Simulation summary

We ran DFT (r2SCAN) on BaSr2Mg (I4/mmm) and found that its calculated band gap is 0.00 eV. We ran DFT (r2SCAN) on SrMgZn11 (C2/m) and found that its permittivity at 633 nm (ε1) is -26 and its permittivity at 633 nm (ε2) is 32.